Calculated properties

[r2SCAN] BiAgCs4 (C2/c, No. 15): formation energy relative to the convex hull = 51 meV atom⁻¹, cohesive energy = 1.59 eV per atom, density = 4.42 g/cc, heat of formation with spin-orbit effects included = -0.277 eV per atom
[r2SCAN] Cu9PdRh2 (P4/mmm, No. 123): real dielectric function ε1(633 nm) = -9.0, imaginary permittivity ε″ at 633 nm = 19
[r²SCAN+rVV10] TmCsSiS4 (P212121, No. 19) (remark: without LO-TO splitting): ω_max(Γ) = 573 cm-1
[r²SCAN+rVV10] IrPdTe4 (P2/m, No. 10): shortest Ir–Te bond length = 2.64 Å, shortest Pd–Te bond length = 2.68 Å
[HSE06] Pb2ZrTiO6 (Cm): shortest Ti–neighbor distance in the first coordination shell = 1.809 Å, d_max from Ti to its first coordination shell = 1.962 Å
[HSE06] ordered Sn0.5Ge0.25Si0.25 (P-4m2, No. 115), -0.5% biaxial strain in the (001) plane: theoretical VBM–CBM gap = 0.61 eV
[r2SCAN] InZnAu4 (Imma, No. 74): interband ε2 at 3 eV = 6.4, interband ε2 at 5 eV = 4.1
[r²SCAN+U] Ba3Cr2O6 (R-3c): elastic tensor component C11 = 199 GPa, elastic tensor component C12 = 88.1 GPa, elastic tensor component C13 = 53.9 GPa, elastic tensor component C33 = 240 GPa, elastic tensor component C44 = 39.5 GPa, elastic tensor component C14 = 7.8 GPa
[r²SCAN+rVV10] Sc2CaTe4 (P2/m, No. 10): elastic tensor component C46 = 8.2 GPa
[PBEsol] InNaCs2I4 (P2/m, No. 10) (remark: doubtful: two programs disagree under PBEsol; without LO-TO splitting): ω_max(Γ) = 109 cm-1
[r2SCAN] CuKP2S5 (P21/c, No. 14): mean energy of the filled sulfur 3p states measured from the valence band edge = -3.35 eV
[r²SCAN+rVV10] TmTbNa2Se4 (P2/m, No. 10) (remark: 4f levels left out): formation energy relative to the convex hull = 1 meV atom⁻¹, density = 5.77 g/cc
[r²SCAN with HSE06 band edges] corundum-type Ta2Mg4O9, Al_Mg, site 4d at 1/3 2/3 0.31 (remark: further charges may be stable): (+/0) charge transition level above the VBM = 4.85 eV, (+/0) charge transition level below the CBM = 1.10 eV
[r²SCAN+rVV10] V2MoO8 (P21/m): E_f = -2.33 eV per atom
[r2SCAN] AlGa2Mo12Si (Pmmm, No. 47): volume per atom = 14.9 A^3/atom
[r2SCAN] Fr2Bi2O5 (P1): me* (DOS) = 3.6 m0, CB effective density of states at 300 K = 1.7e+20 per cm³, E_CB2 − E_CB1 = 1.40 eV, effective hole mass = 8.3 m0, hole density-of-states effective mass = 14 m0, effective valence band density of states (300 K) = 1.3e+21 per cm³
[r2SCAN] Mg2Pd3Au2 (C2/m): Vzz at the Mg nucleus = 0.55 ×10²¹ V/m², ηQ(Mg) = 0.33, Mg quadrupolar coupling magnitude = 2.62 MHz, highest Mg NQR frequency = 0.772 MHz
[PBEsol] Mg2YLa2 (R-3m, No. 166): logarithmic average phonon frequency ω_log = 8.5 meV, intrinsic London penetration depth = 86 nm, ξ0 (clean limit) = 624 nm, λ⟨ω²⟩ = 60 meV²
[HISS] ordered Ga0.8Al0.2Sb (I-4, No. 82): lowest Γ-point phonon frequency excluding acoustic modes (imaginary reported as negative) = 78.54 cm-1
[r²SCAN with spin–orbit coupling] Co2ZrSc2 (C2/c, No. 15): orbital magnetic moment of scandium with spins along the b axis = 0.000 Bohr magnetons
[r2SCAN] Be2BO3F (R-3c, No. 167), at 600 K: volumetric heat capacity at constant volume = 3.30 MJ/(m³ K)
[r2SCAN] ordered SrPt2Sn0.5Ge1.5 (P-4m2, No. 115), 119Sn Mössbauer spectrum: Sn isomer shift relative to CaSnO3 or SnO2 = 1.72 mm/s, QS(Sn) = 1.14 mm/s, Vzz at the Sn nucleus = -13.8 ×10²¹ V/m², ηQ(Sn) = 0.00
[r2SCAN] Ga2Cu4PtNi5 (C2/m, No. 12): density of electronic states g(E) within roughly 0.4 eV on either side of the Fermi level = 0.645 states/eV per atom, maximum zone-centre vibrational frequency of the computational cell = 277.9 cm-1, ΔE_mix vs. Cmmm Ni3Cu2Ga and Cmmm Pt3Cu2Ga = 21.43 meV atom⁻¹
[SCAN+rVV10] Al3Ge (Fm-3m) (remark: doubtful: the k-mesh, or the interpolation on it, may be too coarse): density of electronic states g(E) within roughly 0.2 eV on either side of the Fermi level = 0.353 states/eV per atom, average vF = 13.31 10⁵ m/s
[r2SCAN] Pt3Pd3Zn2 (Pmmm, No. 47): density of electronic states g(E) within roughly 0.2 eV on either side of the Fermi level = 0.954 states/eV per atom
[r2SCAN] SrCuZnP2O8 (P-1, No. 2): band gap pressure coefficient = 7.6 meV/GPa, theoretical V(dE_g/dV) = -0.68 eV, theoretical aV (lowest direct gap) = -0.70 eV, slope of ln(magnetic moment) vs. ln(volume) = 0.01, bulk modulus = 89.6 GPa
[G₀W₀@HSE06] V4O7 (P-1), start: HSE06: G0W0 quasiparticle band gap with an HSE06 starting point = 1.02 eV, G0W0/HSE06 lowest spin-allowed direct bandgap = 1.06 eV, energy separation between spin-up and spin-down conduction band minima from one-shot GW on HSE06 = 0.51 eV, VBM spin splitting (G0W0, HSE06 starting point) = 3.13 eV; vs measured: band gap = 0.15 eV
[r2SCAN] ordered Ba0.5Sr0.5RhSn (P4mm, No. 99): lightness in the CIE L*a*b* color space = 72, color coordinate a* = 8, colour coordinate b* = 0.00, C* value in CIELAB color space = 8
[r2SCAN] Y3Mg3IrCuGa (P-6): lightness in the CIE L*a*b* color space = 83, color coordinate a* = -3, colour coordinate b* = 3, C* value in CIELAB color space = 4
[PBEsol] Ca2N2F (C2/c, No. 15), -2% biaxial strain in the (001) plane: density of electronic states g(E) within roughly 0.2 eV on either side of the Fermi level = 0.284 states/eV per atom, strain energy = 4.684 meV atom⁻¹, average in-plane normal stress (+ tensile, − compressive) = -2.598 GPa
[r²SCAN+rVV10] LaGa2 (0001)/monoclinic HfZrO4 (001) [ferroelectric hafnia (100)] (remark: this method failed a lab check: work of separation): W_sep = 1.83 J/m2
[r²SCAN with HSE06 band edges] SrS3 (strontium trisulfide) (P-421m, No. 113), F_S, site 4e at 0.18 0.68 0.47: (+/0) charge transition level above the VBM = 0.45 eV, (+/0) charge transition level below the CBM = 2.14 eV, (0/-) charge transition level above the VBM = 0.92 eV, (0/-) charge transition level below the CBM = 1.66 eV